Calculated properties

GGA-PBEsol gives Cu2Ti [Cmcm] an atomic volume of 12.8 Å3/atom. GGA-PBEsol gives K2Sn2O5 [C2/m] an atomic volume of 17.8 Å3/atom. r2SCAN+rVV10 predicts that Na2Pb2TeSe2 [R3m] has an atomic volume of 29.2 Å3/atom. r2SCAN+SOC predicts that Hf4InAl [P-6m2] has an atomic volume of 20.6 Å3/atom. r²SCAN gives LaEuAl3O7 [P2_1] an atomic volume of 13.5 Å3/atom. r2SCAN+U gives MoSi2O6 [C2/c] an atomic volume of 12.3 Å3/atom. r²SCAN gives Co2MnAl [P4/mmm] an atomic volume of 11.4 Å3/atom. PET-OMat-S (machine-learned potential) gives Sc2Ni2Ge3 [Cmcm] (-1.5% biaxial strain in the (001) plane) an atomic volume of 15.7 Å3/atom. PET-MAD-S 1.6 (machine-learned potential) gives Cd2BaP2 [I4/mmm] an atomic volume of 24.8 Å3/atom. r²SCAN predicts that PrThCo4 [R3m] has an atomic volume of 16.5 Å3/atom. r2SCAN+U gives a random solid solution of Sr1.833Ba0.167Ti6O13 [C2/m] an atomic volume of 12.4 Å3/atom. r2SCAN+SOC gives NiCuTe [F-43m] (-1% biaxial strain in the (001) plane) an atomic volume of 16.4 Å3/atom. r²SCAN predicts that Cs2CuAsO4 [P21/m] has an atomic volume of 21.2 Å3/atom. r²SCAN predicts that SrP2O6 [P2_1/c] has an atomic volume of 14.2 Å3/atom. r2SCAN+rVV10 predicts that C12H42Cl14N6Pb [P-1] has an atomic volume of 11.1 Å3/atom. r²SCAN gives Sc3Cu2In4 [C2/m] an atomic volume of 20.0 Å3/atom.